Computed values

CoGa₈Y₂ (P4/mmm) | DFT-r2SCAN | bare conduction-electron plasma energy E_p: 5.10 eV | lowest principal unscreened plasma frequency: 3.25 eV | lowest plasmon energy: 14.62 eV | quasi-static Q_LSPR (−ε_1/ε_2) at 633 nm: 0.17 | percentage of solar radiation absorbed by an opaque slab: 35 % | T_vis of a 10 nm film: 15 %
Ag₃MgSc₂ (P3̄m1) | DFT-r2SCAN | bare conduction-electron plasma energy E_p: 3.78 eV | lowest plasmon energy: 11.05 eV | quasi-static Q_LSPR (−ε_1/ε_2) at 633 nm: 0.50 | percentage of solar radiation absorbed by an opaque slab: 37 % | T_vis of a 10 nm film: 44 % | hyperbolic bandwidth: 0.00 eV
La3Sc7Pt4 (C2/m) | DFT-r2SCAN | bare conduction-electron plasma energy E_p: 2.04 eV | lowest principal unscreened plasma frequency: 1.82 eV | lowest plasmon energy: 11.97 eV | quasi-static Q_LSPR (−ε_1/ε_2) at 633 nm: 0.23 | percentage of solar radiation absorbed by an opaque slab: 42 % | T_vis of a 10 nm film: 29 %
BiIn4Te3 (I4/mmm) | r2SCAN+rVV10 | bare conduction-electron plasma energy E_p: 6.05 eV | lowest principal unscreened plasma frequency: 5.85 eV | lowest plasmon energy: 14.02 eV | percentage of solar radiation absorbed by an opaque slab: 40 % | T_vis of a 10 nm film: 20 % | hyperbolic bandwidth: 0.00 eV
Au₆CaSi₂ (P4/mmm) | DFT-r2SCAN | bare conduction-electron plasma energy E_p: 5.56 eV | lowest principal unscreened plasma frequency: 4.45 eV | lowest plasmon energy: 11.78 eV | quasi-static Q_LSPR (−ε_1/ε_2) at 633 nm: 0.49 | percentage of solar radiation absorbed by an opaque slab: 36 % | T_vis of a 10 nm film: 28 %
La₂Pt₆Sb (C2/m) | DFT-r2SCAN | bare conduction-electron plasma energy E_p: 3.27 eV | lowest principal unscreened plasma frequency: 2.93 eV | lowest plasmon energy: 12.43 eV | quasi-static Q_LSPR (−ε_1/ε_2) at 633 nm: 0.07 | percentage of solar radiation absorbed by an opaque slab: 43 % | T_vis of a 10 nm film: 26 %
Sc5PtAu2 (Pbam) | DFT-r2SCAN | bare conduction-electron plasma energy E_p: 2.18 eV | lowest principal unscreened plasma frequency: 1.37 eV | lowest plasmon energy: 12.47 eV | quasi-static Q_LSPR (−ε_1/ε_2) at 633 nm: 0.08 | percentage of solar radiation absorbed by an opaque slab: 47 % | T_vis of a 10 nm film: 33 %
AuHfNZr (Cmcm) | DFT-r2SCAN | bare conduction-electron plasma energy E_p: 3.38 eV | lowest principal unscreened plasma frequency: 2.64 eV | lowest plasmon energy: 15.03 eV | quasi-static Q_LSPR (−ε_1/ε_2) at 633 nm: 0.03 | percentage of solar radiation absorbed by an opaque slab: 44 % | T_vis of a 10 nm film: 24 %
CaHfRh (P4/nmm) | DFT-r2SCAN | bare conduction-electron plasma energy E_p: 3.04 eV | lowest principal unscreened plasma frequency: 2.05 eV | lowest plasmon energy: 12.03 eV | quasi-static Q_LSPR (−ε_1/ε_2) at 633 nm: 0.13 | percentage of solar radiation absorbed by an opaque slab: 50 % | T_vis of a 10 nm film: 36 %
Al₃PtSr (Pnma) | DFT-r2SCAN | bare conduction-electron plasma energy E_p: 3.58 eV | lowest principal unscreened plasma frequency: 2.76 eV | lowest plasmon energy: 14.01 eV | quasi-static Q_LSPR (−ε_1/ε_2) at 633 nm: 0.08 | percentage of solar radiation absorbed by an opaque slab: 43 % | T_vis of a 10 nm film: 29 %
BNi₃Zn (P6₃/mmc) | DFT-r2SCAN | bare conduction-electron plasma energy E_p: 4.48 eV | lowest principal unscreened plasma frequency: 3.76 eV | lowest plasmon energy: 17.22 eV | quasi-static Q_LSPR (−ε_1/ε_2) at 633 nm: 0.75 | percentage of solar radiation absorbed by an opaque slab: 37 % | T_vis of a 10 nm film: 46 %
AuGe₂Sc₂ (P4/mbm) | DFT-r2SCAN | bare conduction-electron plasma energy E_p: 3.66 eV | lowest principal unscreened plasma frequency: 3.54 eV | lowest plasmon energy: 15.84 eV | percentage of solar radiation absorbed by an opaque slab: 49 % | T_vis of a 10 nm film: 24 % | hyperbolic bandwidth: 0.00 eV
copper germanide (Cu₃Ge) (I4/mmm) | DFT-r2SCAN | bare conduction-electron plasma energy E_p: 7.27 eV | lowest principal unscreened plasma frequency: 6.64 eV | lowest plasmon energy: 17.28 eV | quasi-static Q_LSPR (−ε_1/ε_2) at 633 nm: 1.3 | percentage of solar radiation absorbed by an opaque slab: 25 % | T_vis of a 10 nm film: 35 %
CaGa₅Pd₂ (Immm) | DFT-r2SCAN | bare conduction-electron plasma energy E_p: 5.33 eV | lowest principal unscreened plasma frequency: 4.71 eV | lowest plasmon energy: 13.85 eV | quasi-static Q_LSPR (−ε_1/ε_2) at 633 nm: 0.54 | percentage of solar radiation absorbed by an opaque slab: 32 % | T_vis of a 10 nm film: 20 %
Ag₄BiSr (F4̄3m) | DFT-r2SCAN | bare conduction-electron plasma energy E_p: 3.80 eV | lowest plasmon energy: 0.67 eV | interband threshold energy E_ib: 0.79 eV | width of the transparency window above the plasmon: 0.12 eV | quasi-static Q_LSPR (−ε_1/ε_2) at 633 nm: 0.18 | percentage of solar radiation absorbed by an opaque slab: 42 %
Ba₃Pt₂Zn₄ (C2/m) | DFT-r2SCAN | bare conduction-electron plasma energy E_p: 3.81 eV | lowest principal unscreened plasma frequency: 3.25 eV | lowest plasmon energy: 6.33 eV | quasi-static Q_LSPR (−ε_1/ε_2) at 633 nm: 0.57 | percentage of solar radiation absorbed by an opaque slab: 41 % | T_vis of a 10 nm film: 41 %
Rh₂SiZn (P4/mmm) | DFT-r2SCAN | bare conduction-electron plasma energy E_p: 5.44 eV | lowest principal unscreened plasma frequency: 5.09 eV | lowest plasmon energy: 20.73 eV | percentage of solar radiation absorbed by an opaque slab: 45 % | T_vis of a 10 nm film: 30 % | hyperbolic bandwidth: 0.00 eV
RhSnY (P6̄2m) | DFT-r2SCAN | bare conduction-electron plasma energy E_p: 3.37 eV | lowest principal unscreened plasma frequency: 2.81 eV | lowest plasmon energy: 14.49 eV | percentage of solar radiation absorbed by an opaque slab: 50 % | T_vis of a 10 nm film: 24 % | hyperbolic bandwidth: 0.00 eV
PtZn₅ (Cmmm) | DFT-r2SCAN | bare conduction-electron plasma energy E_p: 7.92 eV | lowest principal unscreened plasma frequency: 7.57 eV | lowest plasmon energy: 14.29 eV | quasi-static Q_LSPR (−ε_1/ε_2) at 633 nm: 0.58 | percentage of solar radiation absorbed by an opaque slab: 24 % | T_vis of a 10 nm film: 20 %
Pt₂SnTi (Cmcm) | DFT-r2SCAN | bare conduction-electron plasma energy E_p: 3.84 eV | lowest principal unscreened plasma frequency: 3.14 eV | lowest plasmon energy: 12.52 eV | percentage of solar radiation absorbed by an opaque slab: 44 % | T_vis of a 10 nm film: 20 % | hyperbolic bandwidth: 0.00 eV
Al₄Au₄Mg₃ (Immm) | DFT-r2SCAN | bare conduction-electron plasma energy E_p: 5.76 eV | lowest principal unscreened plasma frequency: 5.27 eV | lowest plasmon energy: 12.16 eV | quasi-static Q_LSPR (−ε_1/ε_2) at 633 nm: 0.91 | percentage of solar radiation absorbed by an opaque slab: 26 % | T_vis of a 10 nm film: 25 %
AgBa₂CaSr (P4/mmm) | DFT-r2SCAN | bare conduction-electron plasma energy E_p: 2.40 eV | lowest principal unscreened plasma frequency: 2.27 eV | lowest plasmon energy: 5.27 eV | quasi-static Q_LSPR (−ε_1/ε_2) at 633 nm: 1.3 | percentage of solar radiation absorbed by an opaque slab: 36 % | T_vis of a 10 nm film: 59 %
Ag₂Ca₂LaSn₂ (R3̄m) | DFT-r2SCAN | bare conduction-electron plasma energy E_p: 2.29 eV | lowest principal unscreened plasma frequency: 2.11 eV | lowest plasmon energy: 10.74 eV | percentage of solar radiation absorbed by an opaque slab: 53 % | T_vis of a 10 nm film: 24 % | hyperbolic bandwidth: 0.00 eV
CsMg₄Pb₂ (R3̄m) | DFT-r2SCAN | bare conduction-electron plasma energy E_p: 2.70 eV | lowest principal unscreened plasma frequency: 0.70 eV | lowest plasmon energy: 8.87 eV | percentage of solar radiation absorbed by an opaque slab: 45 % | T_vis of a 10 nm film: 22 % | hyperbolic bandwidth: 0.08 eV